We ran r²SCAN+rVV10 on Sr6BiAs2I3 (C2/m, no. 12) and found that its electron occupation of the 4p subshell per arsenic atom is 5.0, its mean energy of the filled arsenic 4p states measured from the valence band edge is -0.82 eV, its electron occupation of the 5p subshell per iodine atom is 5.7 and its mean energy of the filled iodine 5p states measured from the valence band edge is -3.92 eV.
We ran DFT (r2SCAN) on Ba3Rh3In2 (Pnma) and found that its electron occupation of the 5p subshell per indium atom is 2.2 and its band center ε_5p − EF of occupied In states is -2.18 eV.
We ran r²SCAN+U on CoFe5(PO4)6 (R3, no. 146) and found that its electron occupation of the 3d subshell per cobalt atom is 6.8, its mean energy of the filled cobalt 3d states measured from the valence band edge is -4.58 eV, its electron occupation of the 3d subshell per iron atom is 5.6, its mean energy of the filled iron 3d states measured from the valence band edge is -5.94 eV, its electron occupation of the 3p subshell per phosphorus atom is 1.0 and its mean energy of the filled phosphorus 3p states measured from the valence band edge is -5.15 eV.
We ran r²SCAN+rVV10 on La3GaI3 (I4132, no. 214) and found that its electron occupation of the 5d subshell per lanthanum atom is 2.1, its band center ε_5d − EF of occupied La states is -2.26 eV, its electron occupation of the 4f subshell per lanthanum atom is 0.1, its band center ε_4f − EF of occupied La states is -2.00 eV, its electron occupation of the 4s subshell per gallium atom is 1.2 and its band center ε_4s − EF of occupied Ga states is -5.42 eV.
When Sc6As3TeS2 (C2/m, no. 12) is calculated with DFT (r2SCAN), the electron occupation of the 3d subshell per scandium atom is 1.9, the band center ε_3d − EF of occupied Sc states is -3.26 eV, the electron occupation of the 4s subshell per arsenic atom is 1.6, the band center ε_4s − EF of occupied As states is -11.60 eV, the electron occupation of the 4p subshell per arsenic atom is 4.1 and the band center ε_4p − EF of occupied As states is -3.46 eV.
When FrCdCl3 (Pm-3m) is calculated with r²SCAN+rVV10, the electron occupation of the 4d subshell per cadmium atom is 10, the mean energy of the filled cadmium 4d states measured from the valence band edge is -6.71 eV, the electron occupation of the 3p subshell per chlorine atom is 5.7 and the mean energy of the filled chlorine 3p states measured from the valence band edge is -1.19 eV.
We ran DFT (r2SCAN) on NiPd4Ag2 (Cmmm, no. 65) and found that its electron occupation of the 3d subshell per nickel atom is 8.7, its band center ε_3d − EF of occupied Ni states is -2.17 eV, its electron occupation of the 4d subshell per palladium atom is 9.4, its band center ε_4d − EF of occupied Pd states is -2.55 eV, its electron occupation of the 4d subshell per silver atom is 9.9 and its band center ε_4d − EF of occupied Ag states is -4.47 eV.
We ran DFT (r2SCAN) on Sr2N2S (C2/c) and found that its electron occupation of the 2p subshell per nitrogen atom is 3.8, its mean energy of the filled nitrogen 2p states measured from the valence band edge is -5.31 eV, its electron occupation of the 3p subshell per sulfur atom is 5.4 and its mean energy of the filled sulfur 3p states measured from the valence band edge is -2.75 eV.
When 1T-NbS2 is calculated with r²SCAN+rVV10, the electron occupation of the 4d subshell per niobium atom is 4.0, the electron occupation of the 3p subshell per sulfur atom is 4.4 and the band center ε_3p − EF of occupied S states is -3.75 eV.
We ran DFT (r2SCAN) on HfNiIrGa (F-43m, no. 216) and found that its electron occupation of the 5d subshell per hafnium atom is 3.1, its band center ε_5d − EF of occupied Hf states is -3.53 eV, its electron occupation of the 3d subshell per nickel atom is 8.8, its band center ε_3d − EF of occupied Ni states is -2.54 eV, its electron occupation of the 5d subshell per iridium atom is 8.0 and its band center ε_5d − EF of occupied Ir states is -3.52 eV.
We ran DFT (r2SCAN) on Y6AgAl3 (P21/m, no. 11) and found that its electron occupation of the 4d subshell per yttrium atom is 2.1, its band center ε_4d − EF of occupied Y states is -1.55 eV, its electron occupation of the 4d subshell per silver atom is 9.7, its band center ε_4d − EF of occupied Ag states is -5.17 eV, its electron occupation of the 3p subshell per aluminum atom is 2.3 and its band center ε_3p − EF of occupied Al states is -1.87 eV.
We ran DFT (r2SCAN) on Y6Pd2Ga (Immm, no. 71) and found that its electron occupation of the 4p subshell per gallium atom is 2.6 and its band center ε_4p − EF of occupied Ga states is -1.76 eV.